Simulation summary

## Rb2SnCl4I2 [I4/mmm]
MACE-MPA-0 (machine-learned potential) results
lowest optical phonon at the zone centre (negative if imaginary): -28.32 cm⁻¹

## V12FeGe3 [Pmmm]
r2SCAN results
plasma frequency: 2.41 eV
rms Fermi velocity: 1.69 ×10⁵ m/s
resistivity times mean free path: 16.0 ×10⁻¹⁶ Ω m²
lowest plasma frequency: 2.23 eV
highest plasma frequency: 2.51 eV
resistivity times mean free path along best axis: 14.9 ×10⁻¹⁶ Ω m²

## AuCoLa$_{2}$N [P4/mmm]
r2SCAN results
resistivity times mean free path along worst axis: 22.8 ×10⁻¹⁶ Ω m²

## SSe$_{3}$Sn$_{2}$ [Fmm2]
PET-OMAD-S (machine-learned potential) results
volume: 23.9 Å³/atom

## K$_{14}$O$_{24}$Pb$_{17}$ [P1]
r2SCAN results
energy of formation: -1.37 eV/atom

## GaIrV$_{2}$ [Immm]
r2SCAN results
reflectance (450 nm): 55 %
reflectance (550 nm): 55 %
reflectance (633 nm): 56 %
reflectance (650 nm): 57 %

## HgSeSn [P3m1]
r2SCAN+rVV10 results
mean Bader charge (Hg): -0.05 e
mean Bader charge (Sn): 0.84 e
mean Bader charge (Se): -0.79 e

## Rh3Bi2S2 [R-3m]
r2SCAN results
states at Fermi level with spin-orbit coupling: 0.52 per eV per atom

## Se$_{3}$Zr [Cmcm]
r2SCAN+rVV10 results
remark: has imaginary modes; without LO-TO splitting
top optical phonon: 301 cm-1
experimental value: Se3Zr (Se3Zr type, P21/m): highest zone-centre phonon 302 cm⁻¹ (Ag mode, Se-Se pair stretch, Raman)

## majindeite (Mg$_{2}$Mo$_{3}$O$_{8}$)
HSE06, of the electrons alone, at long wavelengths results
birefringence: 0.573
refractive index: 2.259

## C15H15NO5 [P-1]
r2SCAN+rVV10 results
energy above hull: 184 meV/atom
cohesive energy: 5.04 eV/atom
density: 1.55 g/cm³

## Ag$_{2}$B$_{2}$S$_{3}$Se [P1], 42% unlike-species pairs, P1 ordering
HSE06 results
energy relative to the C2 order with 46% unlike pairs: 2.389 meV/atom